Simulation summary

When thorium bismuth nitride (Th₃Bi₂N₂) (space group #12) is calculated with r2SCAN+rVV10, the computed energy band gap is 0.00 eV.
When BaRuV2O8 (space group P-3) is calculated with r2SCAN shifted to the HSE06 gap, the E_onset (direct absorption, α = 10/μm) is 1.95 eV and the photovoltaic efficiency limit of a 0.5 μm film from direct optical transitions is 14.8 %.
When Sr2Cu2CoAlO7 (space group Ima2) is calculated with r2SCAN+U, the computed energy band gap is 1.61 eV.
When osmium silicide (Os₂Si₃) (space group #60) is calculated with r2SCAN shifted to the HSE06 gap, the n_a(589 nm) is 4.90, the refractive index along the b axis at 589 nm is 4.82 and the n_c(589 nm) is 4.50.